Within HSE, W2N [Pmmn] is found to have a cell volume V of 71.55 Å³ and a number of atoms in the cell of 6.
HfIrPt2 [R-3m] was studied in r²SCAN, where its cell volume V (hexagonal axes, 36 atoms) equals 569.2 Å³.
Within r²SCAN, Sc6Ge2SiSe3 [C2/m] is found to have a cell volume V of 499.4 Å³, a number of atoms in the cell of 24 and a volume per atom of 20.81 Å³.
Within r2SCAN+D4, GaAl2As2Bi [P3m1] is found to have a cell volume V of 152.7 Å³, a number of formula units Z of 1 and a volume per atom of 25.46 Å³.
Within r2SCAN+rVV10, TiSn3S4Se4 [Pm] is found to have a cell volume V of 289.4 Å³, a number of atoms in the cell of 12 and a volume per atom of 24.11 Å³.
Within r²SCAN, Y2IrTaO7 [Imma] is found to have a cell volume V of 539.9 Å³ and a number of atoms in the cell of 44.
GeSiO4 [P321] was studied in GGA-PBE, where its cell volume V equals 206.6 Å³ and its number of formula units Z equals 2.
Within HSEsol, WC-type ZrS is found to have a cell volume V of 34.40 Å³ and a number of atoms in the cell of 2.
Within r²SCAN, VFe4Pd15 [P4/mmm] is found to have a cell volume V of 288.2 Å³ and a number of atoms in the cell of 20.
Co4NbV3 [I4/mmm] was studied in r2SCAN+rVV10, where its cell volume V equals 191.2 Å³ and its number of formula units Z equals 2.
Within r²SCAN, TiTa3N6 [P2_1/c] is found to have a cell volume V of 214.8 Å³ and a number of atoms in the cell of 20.
TiCu [P6_3/mmc] was studied in EAM (force field) (remark: doubtful: it relaxed to a cell whose proportions differ from the given one's by over 8%), where its cell volume V equals 60.13 Å³ and its number of atoms in the cell equals 4.